1. NaTaS2 [P63/mmc], temperature: 300: self-consistent phonons (a learned potential corrected by r2SCAN, on DFT's structure as the potential relaxed it when warm) vibrational entropy at 300 K by SCPH in a potential corrected to r2SCAN 102.0 J/(mol K), dynamical stabilization temperature (SCPH, r2SCAN-corrected potential) 0.0 K, σ^A (300 K, SCPH, r2SCAN-corrected MLIP, no zero-point motion) 0.14
2. Ba2TaO4 [#139], temperature: 300: self-consistent phonons (a learned potential corrected by r2SCAN, on DFT's structure as the potential relaxed it when warm) vibrational entropy at 300 K by SCPH in a potential corrected to r2SCAN 185.5 J/(mol K), dynamical stabilization temperature (SCPH, r2SCAN-corrected potential) 0.0 K, σ^A (300 K, SCPH, r2SCAN-corrected MLIP, no zero-point motion) 0.21
3. Ni3Sn-type La3Al [P63/mmc], temperature: 300: self-consistent phonons (a learned potential corrected by r2SCAN, on DFT's structure as the potential relaxed it when warm) vibrational entropy at 300 K by SCPH in a potential corrected to r2SCAN 187.6 J/(mol K), dynamical stabilization temperature (SCPH, r2SCAN-corrected potential) 0.0 K, σ^A (300 K, SCPH, r2SCAN-corrected MLIP, no zero-point motion) 0.25
4. Ag2Mg7Cd4I18Br6 [#149], temperature: 300: self-consistent phonons (a learned potential corrected by r2SCAN+rVV10, on DFT's structure as the potential relaxed it when warm) vibrational entropy at 300 K by SCPH in a potential corrected to r2SCAN 1717 J/(mol K), dynamical stabilization temperature (SCPH, r2SCAN-corrected potential) 0.0 K, σ^A (300 K, SCPH, r2SCAN-corrected MLIP, no zero-point motion) 0.35